Compound; Space group; System; Theory; Remark; Result
CaAl; Pmmn, #59; -; r2SCAN; -; "Al 3p orbital occupancy per atom 2.9; occupied Al 3p band center relative to the Fermi level -2.20 eV"
(InxLa1−x)2O3 (x = 0.896); Ia-3, #206; statistically disordered mixed crystal; HSE06; -; calculated energy gap 2.85 eV
BeCl2; P42/nmc; temperature: 300; Boltzmann equation in r²SCAN+rVV10; -; "κl,avg (300 K, phonon BTE, r2SCAN) 18.26 W/m·K; lowest principal lattice thermal conductivity at 300 K from the phonon Boltzmann equation with r2SCAN force constants 1.10 W/m·K; average frequency-normalised phonon broadening at 300 K from r2SCAN including dispersion interactions 1.1 %; off-diagonal share of the lattice thermal conductivity at 300 K from r2SCAN Boltzmann transport 1.00 %"
C14H12ClNO; Pc, #7; -; r²SCAN+rVV10; -; C46 0.1 GPa
MgZr5In6; C2/m, #12; -; r2SCAN; -; "free-carrier plasma energy without interband screening 2.87 eV; minimum unscreened plasma energy over polarizations 2.29 eV; lowest plasmon energy 13.99 eV; solar-weighted absorptance of an optically thick sample 46 %; daylight transmittance of a 10 nm film 25 %; width of the photon-energy range with hyperbolic dispersion 0.00 eV"
Mg2GaSbN4; Pmn2_1, #31; -; r2SCAN; -; "effective e33 along the optimum direction 1.22 C m⁻²; maximum longitudinal piezoelectric strain constant 7.0 pC/N; max. piezo charge constant d (shear mode) 9.4 pC/N; absolute value of the hydrostatic piezoelectric modulus dh 0.7 pC/N; piezoelectric voltage constant g33 maximized over crystal orientation 70.4 mV m/N; maximum thickness-mode electromechanical coupling coefficient k_t² 6.4 %"
BaSrGe; F-43m, #216; using the BaSrSi cell parameters; r2SCAN; -; lowest optical-branch frequency at the BZ center (negative for an imaginary mode) 99.48 cm-1
InAl4P4As; I-4, #82; -; r2SCAN; doubtful; electron effective mass 0.33 mₑ
Ba3Si2B6O16; P-1, #2; -; r²SCAN shifted to the HSE06 gap; -; "long-wavelength refractive index 1.68; electronic dielectric constant 2.82; refractive index n (λ = 589 nm) 1.69; long-wavelength birefringence 0.024; double refraction for 589 nm light 0.025; Vd 79"
MnFeGe; Pmmn, #59; -; r2SCAN; -; "C44 52.5 GPa; C55 61.5 GPa; C66 89.1 GPa"
Cs3RbO8; C2, #5; -; PBEsol; -; N(E) within ~0.4 eV of EF 1.282 states/eV per atom
C6H8N8S8; C2/m, #12; pressurized to 3 GPa; r²SCAN-L; -; N(E) within ~0.4 eV of EF 0.123 states/eV per atom